{"compound": "Y₂Fe₂Ir₃B₄", "space_group": "Fmmm", "method": "DFT (r2SCAN)", "formation energy from the elements [eV/atom]": -0.64}
{"compound": "Y₂Ir₂Li", "space_group": "Immm", "method": "LAK", "remark": "doubtful: it includes the strain energy of another functional's geometry", "formation energy from the elements [eV/atom]": -0.77}
{"compound": "Ag₁₆AlB₁₅Se₃₂", "space_group": "I4̄", "method": "r²SCANh", "formation energy from the elements [eV/atom]": -0.19}
{"compound": "Ti₂AlN MAX phase", "method": "DFT (r2SCAN)", "formation energy from the elements [eV/atom]": -1.30}
{"compound": "NbCo₃", "space_group": "P6₃mc", "method": "PET-OMATPES (a learned potential that was trained on r²SCAN), at its own relaxed structure and not DFT's", "formation energy from the elements [eV/atom]": -0.03, "experiment": "NbCo3 (phase not stated): formation enthalpy = -14.1 kcal/mol (298 K)"}
{"compound": "Y2Sc3Sn2", "space_group": "C2/m", "method": "DFT (r2SCAN)", "formation energy from the elements [eV/atom]": -0.57}
{"compound": "Tm₅As₂O₁₀Cl", "space_group": "C2/m", "method": "DFT (r2SCAN)", "formation energy from the elements [eV/atom]": -3.21}
{"compound": "CaGdNi2Al4", "space_group": "Amm2", "method": "DFT (r2SCAN)", "formation energy from the elements [eV/atom]": -0.56}